ZrAuAl5 (P4/mmm)
functional: PBEsol
volume of the conventional unit cell (Z = 1): 123.3 Å³
volume per atom: 17.62 Å³

ordered CsUHf0.5Ti0.5Te5 (P2/m, No. 10)
functional: r2SCAN
volume of the conventional unit cell (16 atoms): 571.4 Å³

Mg2PtSi (P6_3/mmc, No. 194)
functional: r2SCAN
volume of the conventional unit cell (Z = 2): 137.3 Å³
volume per atom: 17.16 Å³

Pb6S2SeTe3 (Pmmm, No. 47)
functional: r2SCAN
volume of the conventional unit cell (Z = 1): 378.0 Å³
volume per atom: 31.50 Å³

Sr4Se3 (Pm-3m)
functional: r2SCAN
volume of the conventional unit cell: 245.3 Å³
number of formula units Z: 1

HfFeRu2 (Fm-3m, No. 225)
functional: r2SCAN
volume of the conventional unit cell: 240.6 Å³
number of atoms in the cell: 16

Na2SnAs2 (Ibam, No. 72)
functional: r2SCAN
volume of the conventional unit cell: 562.9 Å³
number of formula units Z: 4

YOs2Si2 (I4/mmm, No. 139)
functional: PBEsol
volume of the conventional unit cell (Z = 2): 164.4 Å³
volume per atom: 16.44 Å³

Na3BiSe4 (I-43m, No. 217)
functional: LDA
volume of the conventional unit cell: 388.8 Å³
number of atoms in the cell: 16

thiospinel Ni2CoS4 (Fd-3m, No. 227)
functional: r2SCAN
volume of the conventional unit cell (Z = 8): 858.5 Å³
volume per atom: 15.33 Å³

Al2Ga3P4As (Cm)
functional: PBEsol
remark: doubtful: it relaxed to a cell whose proportions differ from the given one's by over 8%
volume of the conventional unit cell (20 atoms): 414.5 Å³

CaMgF4 (P4/mmm)
functional: HSE06
volume of the conventional unit cell (6 atoms): 71.00 Å³
volume per atom: 11.83 Å³

Sn2HfGeO6 (R3, No. 146)
functional: r2SCAN+rVV10
volume of the conventional unit cell (hexagonal axes, Z = 3): 471.1 Å³

chalcopyrite magnesium germanium phosphide
functional: SCAN
volume of the conventional unit cell (Z = 4): 350.8 Å³

Ta4AsTe4 (P4/mcc, No. 124)
functional: r2SCAN+rVV10
volume of the conventional unit cell (Z = 2): 536.9 Å³

Sc6Co2Ni3Pt (I4mm)
functional: PET-OMat-S (machine-learned potential)
volume of the conventional unit cell: 385.2 Å³
number of atoms in the cell: 24